GGA-PBE gives Mn2TeO6 in P-31c a volume of the unit cell (Z = 2) of 193.1 Å³.

r2SCAN+U gives Co2(TeO3)F2 in Pnma a volume of the unit cell of 402.9 Å³ and a number of formula units Z of 4.

r²SCAN predicts that Tm2O3 in R-3c has a volume of the unit cell (hexagonal axes) of 411.3 Å³ and a number of formula units Z of 6.

r²SCAN gives Cs12Zr6AsF33 in P1 a volume of the unit cell of 1086 Å³, a number of formula units Z of 1 and a volume per atom of 20.89 Å³.

r²SCAN predicts that MnFeAl in P63/mmc has a volume of the unit cell of 80.16 Å³, a number of formula units Z of 2 and a volume per atom of 13.36 Å³.

GGA-PBE gives Cd2BiNTe6 in P31m a volume of the unit cell (Z = 1) of 286.3 Å³ and a volume per atom of 28.63 Å³.

GGA-PBEsol gives InN in P-6m2 a volume of the unit cell (Z = 1) of 26.09 Å³.

HSE gives KIn2 in Imma a volume of the unit cell (12 atoms) of 388.9 Å³.

GGA-PBEsol predicts that Ga3ScO6 in R-3 has a volume of the unit cell (hexagonal axes) of 611.6 Å³, a number of atoms in the cell of 60 and a volume per atom of 10.19 Å³.

r²SCAN gives Al4GaSb5 in I-4 a volume of the unit cell of 588.6 Å³ and a number of formula units Z of 2.

r²SCAN predicts that Zr2GeO2 in Pmma has a volume of the unit cell (Z = 16) of 1308 Å³.

r2SCAN+D3(BJ) gives LiBiO2 in P4/nmm a volume of the unit cell (Z = 2) of 109.4 Å³.